Q: What does DFT-LDA give for Al2 In1 P3 (I-4m2)?
A: The effective mass of electrons is 0.33 m_0.

When GaP (F-43m) is measured, the surface ionisation energy is 6 eV (approximate).
Q: What does PBE0@PBE give for the (0001) surface of GaP (R-3m) (6.4 Å film)?
A: The surface ionisation energy is 5.7 eV.

Q: What does r2SCAN+rVV10 give for Ba1 Ge3 K1 Te1 (Cmcm)?
A: The heat of formation is -0.7 eV per atom.

When Li2O (Fm-3m) is measured, the band gap is 8.0 eV (single crystal).
Q: What does DFT (PBE) give for α-Li2O?
A: The computed E_gap is 5.0 eV.

Task: estimate the DFT (PBE) result for As1 B3 N2 (I-4m2) (-1% uniaxial strain along [100]).
Answer: computed minimum direct energy gap 0.817 eV

Task: estimate the r2SCAN meta-GGA result for Ba1 F6 Hg2 (I4/mmm).
Answer: frequency of the lowest-lying optical mode -42 cm⁻¹

Q: What does r2SCAN meta-GGA give for Hg1 Pb1 Tm1 (P-62m)?
A: The heat of formation is -0.3 eV per atom.

Task: estimate the HSE06 hybrid DFT result for Cr1 Mn1 O4 Zn1 (P43).
Answer: computed E_gap 2.5 eV

Q: What does DFT (PBEsol) give for ordered In0.5Al0.5N (P3m1) (+1% biaxial strain in the (0001) plane) (remark: doubtful)?
A: The low-frequency dielectric constant is 11.

Task: estimate the r2SCAN meta-GGA result for YTe (P-6m2).
Answer: bulk resistivity × MFP, basal plane 12.04 10⁻¹⁶ Ω m² and out-of-plane (c-axis) ρλ product 15.53 10⁻¹⁶ Ω m²

Q: What does DFT (PBE) give for V3B2S2 (P-3m1)?
A: The volumetric mass density is 5.22 g cm⁻³, the decomposition energy ΔE_d (compound minus competing phases) is 105 meV per atom, the atomisation energy per atom is 5.79 eV per atom and the density of states at the Fermi energy is 0.62 per eV per atom.

Task: estimate the GLLB-SC result for a sheet of ordered GaTe0.5Se0.5.
Answer: computed E_gap 2.1 eV

Task: estimate the PBE+D3(BJ) result for a sheet of Se4 Sn1 Zr1 (C2/m) (1 layer).
Answer: energy of cleavage 0.4 J m-2

Q: What does DFT (PBEsol) give for BaPd3Tl2 (P6mm)?
A: The λ⟨ω²⟩ is 22 meV² and the Allen–Dynes logarithmic average frequency is 7.6 meV.

Q: What does DFT-LDA give for Ir1 S2 (P42/mnm)?
A: The density of states within about 0.2 eV of the Fermi energy is 0.920 states/eV per atom.

Q: What does DFT (PBEsol) give for tetragonal YC2?
A: The bulk resistivity × MFP, basal plane is 11.63 10⁻¹⁶ Ω m² and the out-of-plane (c-axis) ρλ product is 8.053 10⁻¹⁶ Ω m².

Q: What does r2SCAN with independent particles and HSE06's gap, where absorption reaches 1 per μm give for Ca1 Si1 Sr1 (Pnma) (gap: HSE06, wavelength: 589, thickness: 500)?
A: The absorption onset (α = 1 μm⁻¹) is 0.88 eV.

Q: What does r2SCAN meta-GGA give for As1 Ge1 La2 (I41/amd)?
A: The heat of formation is -1.3 eV per atom.

Q: What does DFT (PBEsol) give for S2 Tl1 V2 (I4/mmm) (on the lattice of Ni2TlS2)?
A: The density of states within about 0.2 eV of the Fermi energy is 0.506 states/eV per atom.

Q: What does r2SCAN meta-GGA give for KVMoO6 (Cm)?
A: The high-frequency dielectric constant is 3.77.

Task: estimate the PET-OMat-S+D3(BJ) (machine-learned potential) result for Mg3 Se4 Te2 Zn3 (Cm).
Answer: V/N 26 A^3/atom

Experiment gives N1 Na1 O3 (nitratine, R-3c) a refractive index of 1.5 (at 589 nm, mean refractive index). Experiment gives N1 Na1 O3 (nitratite, R-3c) a size of the birefringence of 0.248 (at 589 nm).
Q: What does PBEsol, of the electrons alone give for N1 Na1 O3 (Cc)?
A: The index of refraction (n) is 1.474 and the Δn is 0.183.

Q: What does PET-OMat-S (machine-learned potential) give for Co1 Cr1 Fe1 O6 Sc1 (R3)?
A: The Voigt–Reuss–Hill shear modulus is 90.91 GPa, the aggregate Young's modulus Y (VRH) is 234.2 GPa, the second-order elastic constant C11 is 313.7 GPa, the second-order elastic constant C12 is 146.0 GPa, the second-order elastic constant C13 is 124.1 GPa and the second-order elastic constant C33 is 255.4 GPa.

Q: What does DFT (PBEsol) give for TiTaCN (P3m1) (on the lattice of ZrTaCN)?
A: The density of states within about 0.2 eV of the Fermi energy is 0.305 states/eV per atom, the average Fermi velocity is 3.800 10⁵ m/s, the directionally averaged bare plasma frequency is 3.557 eV, the basal-plane Drude plasma energy ħω_p is 3.054 eV, the unscreened plasma frequency along c is 4.395 eV and the direction-averaged ρλ is 17.38 10⁻¹⁶ Ω m².

Q: What does DFT (PBE) give for B1 Ni3 Os1 Ta3 (Cmcm)?
A: The heat of formation is -0.4 eV per atom.

Q: What does r2SCAN meta-GGA give for cubic Rb2GeF6 (Fm-3m) (on the lattice of Rb2PdF6)?
A: The computed minimum direct energy gap is 7.212 eV.

Task: estimate the DFT (PBE) result for Ba2 Cr3 Cs2 F12 (C2/m).
Answer: volumetric mass density 4.46 g cm⁻³, decomposition energy ΔE_d (compound minus competing phases) 150 meV per atom and atomisation energy per atom 4.51 eV per atom

Q: What does PET-OMAD, quasi-harmonic to first order, on a structure that the potential relaxed and DFT didn't give for Cu3 Li1 Zn2 (P-3m1)?
A: The mean linear thermal expansivity at 300 K calculated with a machine-learned force field (MLFF) is 22.9 ppm/K, the MLIP-predicted coefficient of thermal expansion α_a at 300 K is 24.0 ppm/K, the b-axis CTE at 300 K (ML potential) is 24.0 ppm/K and the axial thermal expansivity (1/c)(dc/dT) at 300 K from an ML potential is 20.7 ppm/K.

Q: What does DFT (PBEsol) give for Fe6 Ge4 Li1 (R-3m) (-1.5% biaxial strain in the (0001) plane)?
A: The largest local magnetic moment (spin contribution) is 1.591 Bohr magnetons and the average in-plane normal stress (+ tensile, − compressive) is -6.302 GPa.

Q: What does r2SCAN meta-GGA give for Br1 Rh1 Se1 (P63mc)?
A: The computed Kane parameter E_p for the transition across the lowest direct bandgap is 0.50 eV.

Q: What does DFT (PBEsol) give for Ga3 Nb1 (I4/mmm) (+1.5% biaxial strain in the (001) plane, other dimensions held)?
A: The electrical resistivity at 300 K is 27 micro-ohm cm.

Task: estimate the HSE06 hybrid DFT result for Al2 O7 Sb2 Tl2 (P-3m1).
Answer: magnetic moment 0.0 μB per atom